Calculated properties

HSE06 + spin-orbit coupling gives free holes in HP-Bi2O3 a highest power factor over relaxation time (300 K) of 11 ×10¹⁰ W/(m K² s), a highest power factor over relaxation time (600 K) of 21 ×10¹⁰ W/(m K² s) and a highest power factor over relaxation time (900 K) of 27 ×10¹⁰ W/(m K² s). r2SCAN + spin-orbit coupling gives free holes in VMgBiO5 in P21/c, #14 a highest power factor over relaxation time (300 K) of 15 ×10¹⁰ W/(m K² s), a highest power factor over relaxation time (600 K) of 18 ×10¹⁰ W/(m K² s) and a highest power factor over relaxation time (900 K) of 18 ×10¹⁰ W/(m K² s). r2SCAN + spin-orbit coupling predicts that holes in Li2MoO4 in R-3 (remark: The holes are so heavy that they may hop rather than move in bands, which the calculation assumes) has a highest power factor over relaxation time (300 K) of 5.3 ×10¹⁰ W/(m K² s), a highest power factor over relaxation time (600 K) of 4.6 ×10¹⁰ W/(m K² s) and a highest power factor over relaxation time (900 K) of 4.1 ×10¹⁰ W/(m K² s). r2SCAN + spin-orbit coupling predicts that free holes in Bi2Ge2S5 in P-3m1, #164 (remark: The undoped crystal's own electrons and holes change the coefficient by 10 μV/K or more up to 10¹⁹ per cm³ at 600 K and up to 10²⁰ at 900 K, and the second set's often at heavier doping and lower temperature too. Those values hang on the gap, and on giving electrons and holes the same relaxation time. r2SCAN usually makes a gap too narrow. HSE06 gives these bands a gap of 0.62 eV) has a highest power factor over relaxation time (300 K) of 20 ×10¹⁰ W/(m K² s) and a highest power factor over relaxation time (600 K) of 41 ×10¹⁰ W/(m K² s). r2SCAN + spin-orbit coupling predicts that free holes in PdErSb in F-43m, #216 (remark: The undoped crystal's own electrons and holes change the coefficient by 10 μV/K or more up to 10¹⁸ per cm³ at 300 K, up to 10¹⁹ at 600 K and up to 10²⁰ at 900 K, and the second set's often at heavier doping and lower temperature too. Those values hang on the gap, and on giving electrons and holes the same relaxation time. In the DFT code and without spin-orbit coupling, HSE06 gives these bands a gap of 0.43 eV) has a highest power factor over relaxation time (with a coefficient of at least 100 microvolt per K, 600 K) of 16 ×10¹⁰ W/(m K² s). HSE06 + spin-orbit coupling gives electrons in the conduction band of HgCu2GeTe2Se2 in C2, #5 a highest power factor over relaxation time (300 K) of 3.6 ×10¹⁰ W/(m K² s), a highest power factor over relaxation time (600 K) of 12 ×10¹⁰ W/(m K² s) and a highest power factor over relaxation time (900 K) of 22 ×10¹⁰ W/(m K² s). r2SCAN + spin-orbit coupling predicts that electrons in the conduction band of CdHgTe2 in I-42d, #122 (remark: The undoped crystal's own electrons and holes change the coefficient by 10 μV/K or more up to 10¹⁸ per cm³ at 600 K and up to 10¹⁸ at 900 K, and the second set's often at heavier doping and lower temperature too. Those values hang on the gap, and on giving electrons and holes the same relaxation time. r2SCAN usually makes a gap too narrow. HSE06 gives these bands a gap of 0.48 eV) has a highest power factor over relaxation time (300 K) of 0.48 ×10¹⁰ W/(m K² s), a highest power factor over relaxation time (600 K) of 1.8 ×10¹⁰ W/(m K² s) and a highest power factor over relaxation time (900 K) of 3.7 ×10¹⁰ W/(m K² s). r2SCAN + spin-orbit coupling predicts that free holes in In4Te3 in Pnnm, #58 (remark: The undoped crystal's own electrons and holes change the coefficient by 10 μV/K or more up to 10¹⁸ per cm³ at 600 K and up to 10¹⁹ at 900 K, and the second set's often at heavier doping and lower temperature too. Those values, of which some even have their sign reversed, hang on the gap, and on giving electrons and holes the same relaxation time. r2SCAN usually makes a gap too narrow. HSE06 gives these bands a gap of 0.44 eV) has a highest power factor over relaxation time (with a coefficient of at least 100 microvolt per K, 300 K) of 2.6 ×10¹⁰ W/(m K² s). HSE06 + spin-orbit coupling gives free holes in Pb2OF2 in P42/nmc, #137 a highest power factor over relaxation time (300 K) of 15 ×10¹⁰ W/(m K² s), a highest power factor over relaxation time (600 K) of 22 ×10¹⁰ W/(m K² s) and a highest power factor over relaxation time (900 K) of 23 ×10¹⁰ W/(m K² s). r2SCAN + spin-orbit coupling gives electrons in BaHf(PO4)2 in C2/m a highest power factor over relaxation time (300 K) of 12 ×10¹⁰ W/(m K² s), a highest power factor over relaxation time (600 K) of 21 ×10¹⁰ W/(m K² s) and a highest power factor over relaxation time (900 K) of 24 ×10¹⁰ W/(m K² s). r2SCAN + spin-orbit coupling predicts that electrons in the conduction band of MgBa2P2 in Ibam, #72 (remark: The undoped crystal's own electrons and holes change the coefficient by 10 μV/K or more up to 10¹⁸ per cm³ at 900 K, and the second set's often at heavier doping and lower temperature too. Those values hang on the gap, and on giving electrons and holes the same relaxation time. r2SCAN usually makes a gap too narrow. HSE06 gives these bands a gap of 1.27 eV) has a highest power factor over relaxation time (300 K) of 6.3 ×10¹⁰ W/(m K² s), a highest power factor over relaxation time (600 K) of 21 ×10¹⁰ W/(m K² s) and a highest power factor over relaxation time (900 K) of 38 ×10¹⁰ W/(m K² s). r2SCAN + spin-orbit coupling predicts that free holes in PdCs2H4 in P42/mnm, #136 (remark: The holes are so heavy that they may hop rather than move in bands, which the calculation assumes) has a highest power factor over relaxation time (300 K) of 9.1 ×10¹⁰ W/(m K² s), a highest power factor over relaxation time (600 K) of 8.1 ×10¹⁰ W/(m K² s) and a highest power factor over relaxation time (900 K) of 6.7 ×10¹⁰ W/(m K² s). HSE06 + spin-orbit coupling gives free holes in Be2TeSe in P-4m2, #115 a highest power factor over relaxation time (300 K) of 5.4 ×10¹⁰ W/(m K² s), a highest power factor over relaxation time (600 K) of 19 ×10¹⁰ W/(m K² s) and a highest power factor over relaxation time (900 K) of 41 ×10¹⁰ W/(m K² s). r2SCAN + spin-orbit coupling predicts that free holes in LuHCl in R-3m, #166 (remark: The undoped crystal's own electrons and holes change the coefficient by 10 μV/K or more up to 10²⁰ per cm³ at 300 K, up to 10²⁰ at 600 K and up to 10²⁰ at 900 K, and the second set's often at heavier doping and lower temperature too. Those values, of which some even have their sign reversed, hang on the overlap, and on giving electrons and holes the same relaxation time. r2SCAN can close a real gap. HSE06 gives these bands no gap) has a highest power factor over relaxation time (300 K) of 0.27 ×10¹⁰ W/(m K² s), a highest power factor over relaxation time (600 K) of 0.72 ×10¹⁰ W/(m K² s) and a highest power factor over relaxation time (900 K) of 0.75 ×10¹⁰ W/(m K² s). HSE06 + spin-orbit coupling gives holes in Mg3Si4O10(OH)2 in P-1 (remark: The holes are so heavy that they may hop rather than move in bands, which the calculation assumes) a highest power factor over relaxation time (300 K) of 12 ×10¹⁰ W/(m K² s), a highest power factor over relaxation time (600 K) of 20 ×10¹⁰ W/(m K² s) and a highest power factor over relaxation time (900 K) of 24 ×10¹⁰ W/(m K² s). HSE06 + spin-orbit coupling gives electrons in the conduction band of InN3O9 in Cc, #9 (remark: The electrons are so heavy that they may hop rather than move in bands, which the calculation assumes) a highest power factor over relaxation time (300 K) of 7.9 ×10¹⁰ W/(m K² s), a highest power factor over relaxation time (600 K) of 7.0 ×10¹⁰ W/(m K² s) and a highest power factor over relaxation time (900 K) of 6.2 ×10¹⁰ W/(m K² s). HSE06 + spin-orbit coupling predicts that free holes in CdCu2GeTe2S2 in Fmm2, #42 has a highest power factor over relaxation time (with a coefficient of at least 100 microvolt per K, 300 K) of 11 ×10¹⁰ W/(m K² s). r2SCAN + spin-orbit coupling predicts that free holes in Ga3Sr3SbSi2O14 in P321, #150 (remark: The holes are so heavy that they may hop rather than move in bands, which the calculation assumes) has a highest power factor over relaxation time (300 K) of 9.7 ×10¹⁰ W/(m K² s), a highest power factor over relaxation time (600 K) of 11 ×10¹⁰ W/(m K² s) and a highest power factor over relaxation time (900 K) of 11 ×10¹⁰ W/(m K² s). HSE06 + spin-orbit coupling gives free holes in Y3SbO7 in Cmcm, #63 a highest power factor over relaxation time (300 K) of 6.4 ×10¹⁰ W/(m K² s), a highest power factor over relaxation time (600 K) of 16 ×10¹⁰ W/(m K² s) and a highest power factor over relaxation time (900 K) of 22 ×10¹⁰ W/(m K² s). HSE06 + spin-orbit coupling gives free holes in GaInZnSe4 in I-4, #82 a highest power factor over relaxation time (with a coefficient of at least 100 microvolt per K, 300 K) of 8.1 ×10¹⁰ W/(m K² s) and a highest power factor over relaxation time (with a coefficient of at least 100 microvolt per K, 600 K) of 28 ×10¹⁰ W/(m K² s). HSE06 + spin-orbit coupling predicts that electrons in the conduction band of SrS2O7 in P-1, #2 has a highest power factor over relaxation time (300 K) of 3.2 ×10¹⁰ W/(m K² s), a highest power factor over relaxation time (600 K) of 9.2 ×10¹⁰ W/(m K² s) and a highest power factor over relaxation time (900 K) of 16 ×10¹⁰ W/(m K² s). r2SCAN + spin-orbit coupling predicts that electrons in the conduction band of Cu2GeTe3 in Imm2, #44 (remark: The undoped crystal's own electrons and holes change the coefficient by 10 μV/K or more up to 10²⁰ per cm³ at 300 K, up to 10²¹ at 600 K and up to 10²¹ at 900 K, and the second set's often at heavier doping and lower temperature too. Those values, of which some even have their sign reversed, hang on the overlap, and on giving electrons and holes the same relaxation time. r2SCAN can close a real gap) has a highest power factor over relaxation time (300 K) of 1.3 ×10¹⁰ W/(m K² s), a highest power factor over relaxation time (600 K) of 4.8 ×10¹⁰ W/(m K² s) and a highest power factor over relaxation time (900 K) of 8.3 ×10¹⁰ W/(m K² s). r2SCAN + spin-orbit coupling gives free holes in Ag6GeO8S in I41/amd, #141 (remark: The undoped crystal's own electrons and holes change the coefficient by 10 μV/K or more up to 10²⁰ per cm³ at 300 K, up to 10²⁰ at 600 K and up to 10²¹ at 900 K, and the second set's often at heavier doping and lower temperature too. Those values, of which some even have their sign reversed, hang on the gap, and on giving electrons and holes the same relaxation time. r2SCAN can close a real gap. HSE06 gives these bands a gap of 0.78 eV) a highest power factor over relaxation time (300 K) of 4.2 ×10¹⁰ W/(m K² s), a highest power factor over relaxation time (600 K) of 6.3 ×10¹⁰ W/(m K² s) and a highest power factor over relaxation time (900 K) of 4.8 ×10¹⁰ W/(m K² s). HSE06 + spin-orbit coupling predicts that free holes in InGeTe3 in P-31m, #162 has a highest power factor over relaxation time (300 K) of 13 ×10¹⁰ W/(m K² s), a highest power factor over relaxation time (600 K) of 33 ×10¹⁰ W/(m K² s) and a highest power factor over relaxation time (900 K) of 49 ×10¹⁰ W/(m K² s). r2SCAN + spin-orbit coupling gives electrons in the conduction band of K6Si2O7 in P21/c, #14 a highest power factor over relaxation time (300 K) of 2.9 ×10¹⁰ W/(m K² s), a highest power factor over relaxation time (600 K) of 8.0 ×10¹⁰ W/(m K² s) and a highest power factor over relaxation time (900 K) of 15 ×10¹⁰ W/(m K² s). r2SCAN + spin-orbit coupling predicts that free holes in SnRbIO6 in P6322, #182 (remark: The holes are so heavy that they may hop rather than move in bands, which the calculation assumes) has a highest power factor over relaxation time (900 K) of 4.0 ×10¹⁰ W/(m K² s). HSE06 + spin-orbit coupling predicts that electrons in Cu2CdSiSe2S2 in Fmm2 has a highest power factor over relaxation time (300 K) of 1.7 ×10¹⁰ W/(m K² s), a highest power factor over relaxation time (600 K) of 5.3 ×10¹⁰ W/(m K² s) and a highest power factor over relaxation time (900 K) of 13 ×10¹⁰ W/(m K² s). HSE06 + spin-orbit coupling predicts that holes in Cd(OH)2 in Cm has a highest power factor over relaxation time (300 K) of 39 ×10¹⁰ W/(m K² s), a highest power factor over relaxation time (600 K) of 57 ×10¹⁰ W/(m K² s) and a highest power factor over relaxation time (900 K) of 62 ×10¹⁰ W/(m K² s). r2SCAN + spin-orbit coupling predicts that free holes in HgAg4Ge2S7 in Cc, #9 (remark: The undoped crystal's own electrons and holes change the coefficient by 10 μV/K or more up to 10¹⁹ per cm³ at 900 K, and the second set's often at heavier doping and lower temperature too. Those values, of which some even have their sign reversed, hang on the gap, and on giving electrons and holes the same relaxation time. r2SCAN usually makes a gap too narrow. HSE06 gives these bands a gap of 1.62 eV) has a highest power factor over relaxation time (300 K) of 6.2 ×10¹⁰ W/(m K² s), a highest power factor over relaxation time (600 K) of 8.1 ×10¹⁰ W/(m K² s) and a highest power factor over relaxation time (900 K) of 8.3 ×10¹⁰ W/(m K² s). HSE06 + spin-orbit coupling gives electrons in orthorhombic NaTaO3 in Pnma a highest power factor over relaxation time (with a coefficient of at least 100 microvolt per K, 300 K) of 21 ×10¹⁰ W/(m K² s). HSE06 + spin-orbit coupling predicts that electrons in the conduction band of SnAlAgS4 in Imma, #74 has a highest power factor over relaxation time (300 K) of 2.9 ×10¹⁰ W/(m K² s), a highest power factor over relaxation time (600 K) of 11 ×10¹⁰ W/(m K² s) and a highest power factor over relaxation time (900 K) of 22 ×10¹⁰ W/(m K² s). HSE06 + spin-orbit coupling gives free holes in InPt2Zr2Sb in I-42d, #122 a highest power factor over relaxation time (300 K) of 8.2 ×10¹⁰ W/(m K² s), a highest power factor over relaxation time (600 K) of 19 ×10¹⁰ W/(m K² s) and a highest power factor over relaxation time (900 K) of 27 ×10¹⁰ W/(m K² s).